Calculated properties

Calculations on CaMg$_{2}$Zn (Cmcm) with r2SCAN meta-GGA yield an ε″ (interband, 0.5 eV) of 60, an ε″ (interband, 0.75 eV) of 49, an ε″ (interband, 1 eV) of 27, an ε″ (interband, 1.25 eV) of 29, an ε″ (interband, 1.5 eV) of 25 and an ε″ (interband, 2 eV) of 19.
Calculations on Ca$_{7}$Mg$_{2}$Sr$_{2}$ (C2/m) with r2SCAN meta-GGA yield a plasma frequency of 2.56 eV, an rms band velocity at the Fermi level of 3.11 ×10⁵ m/s, a ρ$_{0λ}$ product of 25.4 ×10⁻¹⁶ Ω m², a minimum unscreened plasma frequency of 2.18 eV, an ω$_{p}$,max of 2.83 eV and a best-axis ρλ of 21.6 ×10⁻¹⁶ Ω m².
Calculations on YMg9Pd2 (I41/amd) with r2SCAN meta-GGA yield a Fermi-level density of states of 0.65 per eV per atom.
Calculations on Ni$_{4}$RhSc (F-43m) with r2SCAN meta-GGA yield an ε″ (interband, 0.5 eV) of 92, an ε″ (interband, 0.75 eV) of 75, an ε″ (interband, 1 eV) of 56, an ε″ (interband, 1.25 eV) of 42, an ε″ (interband, 1.5 eV) of 35 and an ε″ (interband, 2 eV) of 22.